## Al1 Au1 Ca1 [Pnma, no. 62]
PBEsol + spin-orbit coupling results
high-energy cut-off of the phonon spectrum: 34 meV

## Al2 Si2 Sr3 [Immm, no. 71]
r2SCAN meta-GGA results
high-energy cut-off of the phonon spectrum: 50 meV

## Ir4 Sn4 Sr3 [I-43m, no. 217]
r2SCAN meta-GGA results
high-energy cut-off of the phonon spectrum: 29 meV

## Mo2 Si1 [I4/mcm, no. 140]
r2SCAN meta-GGA results
high-energy cut-off of the phonon spectrum: 61 meV

## D03 Ta$_{3}$W
PBEsol + spin-orbit coupling results
high-energy cut-off of the phonon spectrum: 23 meV